Simulation summary

## magnesite (magnesium carbonate) [#167]
PET-MAD-S 1.6 (machine-learned potential) results
unit-cell volume (hexagonal axes): 278.4 Å³
number of atoms in the cell: 30

## cadmium zinc sulfide CdZn3S4 [#156]
Stillinger-Weber (force field) results
unit cell volume: 335.4 Å³
number of formula units Z: 2
volume per atom: 20.96 Å³

## K3CuC4N4 [#161]
r2SCAN results
unit-cell volume (hexagonal axes): 1373 Å³
number of formula units Z: 6

## CuAsS2 [#62]
r2SCAN+rVV10 results
volume of the conventional unit cell (16 atoms): 302.1 Å³

## scandium rhodium nickel germanide Sc3RhNi2Ge3 [#38]
PET-OMat-S (machine-learned potential) results
unit cell volume: 287.3 Å³
number of formula units Z: 2
volume per atom: 15.96 Å³

## tantalum chromium carbide Ta2Cr2C3 [#166]
r2SCAN results
cell volume (hexagonal axes): 232.5 Å³
number of atoms in the cell: 21

## CaCo5 [P6/mmm]
r2SCAN results
unit cell volume: 84.28 Å³
number of formula units Z: 1

## calcium ruthenium silicide CaRu2Si2 [#139]
r2SCAN results
conventional cell volume: 168.6 Å³
number of atoms in the cell: 10

## SbSeS [#8]
r2SCAN+D3(BJ) results
cell volume (Z = 4): 321.5 Å³

## Ta2NiC2 [I4/mmm]
r2SCAN results
conventional cell volume (Z = 2): 113.2 Å³
volume per atom: 11.32 Å³

## sodium silver lithium antimonide NaAgLiSb [#186]
vdW-DF3-opt1 results
unit cell volume (8 atoms): 171.8 Å³

## calcium niobium fluoride CaNbF7 [#59]
HSE06 results
unit cell volume (Z = 2): 277.0 Å³